| formula | symmetry | theory | remark | result |
|---|---|---|---|---|
| Zr$_{2}$TiNbGe$_{2}$ | No. 115 | DFT-LDA | - | unit cell volume (6 atoms) 104.4 Å³ |
| LuVSi2 | Cmmm | GGA-PBE | - | unit cell volume 806.9 Å³; number of atoms in the cell 48 |
| Ta3TiC2Ge2 | P3m1 | GGA-PBEsol | - | unit cell volume 109.6 Å³; number of formula units Z 1 |
| Rb$_{5}$Lu(O$_{2}$)$_{4}$ | No. 23 | r²SCAN | - | volume of the unit cell (28 atoms) 610.7 Å³ |
| Sb$_{2}$Se$_{3}$ (antimony selenide) | No. 12 | PBE+D3(BJ) | - | cell volume V 522.3 Å³; number of atoms in the cell 20 |
| Sr2ScS3F | I4mm | GGA-PBE | - | cell volume 345.1 Å³; number of formula units Z 2; volume per atom 24.65 Å³ |
| VRu7 | Fm-3m | HSE | - | unit cell volume (Z = 4) 423.3 Å³ |
| CsOsF$_{6}$ (cesium hexafluoroosmate(V)) | No. 166 | vdW-DF-C09 | - | unit cell volume (hexagonal axes, 24 atoms) 414.5 Å³ |
| NiZnGa | Amm2 | DFT-LDA | - | unit cell volume 169.6 Å³; number of atoms in the cell 12 |
| CaSc2O4 | Fd-3m | r²SCAN | - | unit cell volume (Z = 8) 745.4 Å³; volume per atom 13.31 Å³ |
| TaNbB$_{4}$ | No. 47 | r²SCAN+SOC | - | cell volume V 55.00 Å³; number of atoms in the cell 6 |
| BaSnP$_{2}$ | No. 122 | HSE06+D3 | - | conventional cell volume (Z = 4) 437.8 Å³; volume per atom 27.36 Å³ |
| K2PtCl4 | P4/mmm | r²SCAN | - | unit cell volume 203.1 Å³; number of formula units Z 1 |
| VMoRu$_{6}$ | No. 38 | GGA-PBEsol | - | cell volume V 216.4 Å³; number of formula units Z 2 |
| Ni(CN)Cl | No. 64 | r²SCAN | - | unit cell volume 504.3 Å³; number of atoms in the cell 32 |
| Mo$_{2}$Ru$_{7}$Co | No. 156 | PET-OMat-S (machine-learned potential) | - | unit cell volume 138.7 Å³; number of formula units Z 1 |
| monoclinic Ba$_{2}$BiSbO$_{6}$ | - | r²SCAN | - | unit-cell volume (Z = 2) 314.5 Å³ |
| stannite CuZn2InS4 | I-42m | r²SCAN+rVV10 | - | conventional cell volume (16 atoms) 321.9 Å³; volume per atom 20.12 Å³ |
| Mg$_{4}$CuSi | No. 97 | r²SCAN+D4 | - | cell volume (Z = 2) 218.6 Å³ |
| B2 NiGa | - | revTPSS | - | unit-cell volume 23.53 Å³; number of formula units Z 1 |
| As2Te3 | C2/m | PET-OMat-S+D3(BJ) (machine-learned potential) | - | cell volume V (Z = 4) 551.0 Å³ |
| Cd2(CN2)Br2 | C2/m | r²SCAN | - | volume of the unit cell (Z = 2) 289.7 Å³ |
| Pb2ZrSnO6 | Pmm2 | WC | - | volume of the unit cell 142.9 Å³; number of formula units Z 1 |
| CuGaC$_{4}$P$_{2}$N$_{2}$ | No. 35 | r²SCAN+D3(BJ)-ATM | doubtful: it relaxed to a cell whose proportions differ from the given one's by over 8% | volume of the conventional unit cell 461.9 Å³; number of formula units Z 2 |
| MnCr5 | Cmmm | mBEEF | - | unit cell volume (12 atoms) 130.0 Å³; volume per atom 10.83 Å³ |
| CoNiSi4 | P4/mmm | GGA-PBE | - | unit cell volume (Z = 1) 77.99 Å³ |
| AgAuCuNbTe$_{4}$ | No. 16 | r²SCAN | - | unit cell volume (8 atoms) 240.0 Å³; volume per atom 30.00 Å³ |
| TaIrCu$_{2}$Ni$_{2}$ | No. 44 | r²SCAN | - | cell volume 146.8 Å³; number of atoms in the cell 12 |
| TlCa$_{3}$Fe$_{2}$O$_{8}$ | No. 25 | r²SCAN+U | - | unit cell volume (Z = 1) 171.8 Å³ |
| KAgCl$_{2}$ (potassium dichloroargentate) | No. 164 | PW91 | - | cell volume V 105.9 Å³; number of atoms in the cell 4 |
| In3SbTe2 | C2/m | OFR2 | - | unit cell volume 341.8 Å³; number of atoms in the cell 12 |
| NaCl-type lanthanum arsenide | - | GGA-PBE | - | unit cell volume 237.7 Å³; number of formula units Z 4 |